{"formula": "AgZnAuSiS4", "sg": "I-4", "xc": "r2SCAN+rVV10", "unit-cell volume (Z = 2) [Å³]": 324.3, "volume per atom [Å³]": 20.27}